First-principles data

When a film of Co₂Si(101) on SrZn₂P₂(0001) is calculated with r²SCAN+rVV10, the shortest nearest-neighbor distance across the interface is 2.24 Å and the dipole potential step across the interface is 0.976 eV. We ran r²SCAN+rVV10 on a film of Ca(110) on SiGe(110) and found that its shortest nearest-neighbor distance across the interface is 2.88 Å and its dipole potential step across the interface is -1.76 eV. We ran r²SCAN+rVV10 on a film of Rh(111) on ScAlO₃(100) and found that its shortest nearest-neighbor distance across the interface is 2.08 Å and its dipole potential step across the interface is 0.93 eV. When Pm-3m HoHg(100) on P-4m2 AlInP2(001) [zincblende (100)] is calculated with r²SCAN+rVV10, the shortest nearest-neighbor distance across the interface is 2.71 Å and the dipole potential step across the interface is -0.378 eV. We ran r²SCAN+rVV10 on a film of AuZn(100) on HfSiO₄(110), lattice match 2 and found that its shortest nearest-neighbor distance across the interface is 1.98 Å and its dipole potential step across the interface is -0.375 eV. When a film of RbCl(100) on In₂O₃(100) is calculated with r²SCAN+rVV10, the shortest nearest-neighbor distance across the interface is 2.51 Å. When a film of YMg(110) on Ge₂Sb₂Te₅(0001) is calculated with r²SCAN+rVV10, the shortest nearest-neighbor distance across the interface is 2.62 Å and the dipole potential step across the interface is -0.46 eV. We ran r²SCAN+rVV10 on a film of Li(110) on ThOTe(001) and found that its shortest nearest-neighbor distance across the interface is 2.76 Å and its dipole potential step across the interface is -1.25 eV. When a film of V₂AlC(0001) on PbSe(111) is calculated with r²SCAN+rVV10, the shortest nearest-neighbor distance across the interface is 2.42 Å. When P4/mmm NbRu(110) on I41/amd TiO2(101) is calculated with r²SCAN+rVV10, the shortest nearest-neighbor distance across the interface is 1.94 Å and the dipole potential step across the interface is -0.593 eV. We ran r²SCAN+rVV10 on a film of Ti₂GaN(101̄0) on KLaS₂(101̄4) and found that its shortest nearest-neighbor distance across the interface is 2.53 Å and its dipole potential step across the interface is 1.42 eV. We ran r²SCAN+rVV10 on a film of Ta₂AlC(0001) on TbNiSb(110) and found that its shortest nearest-neighbor distance across the interface is 2.48 Å and its dipole potential step across the interface is 1.77 eV.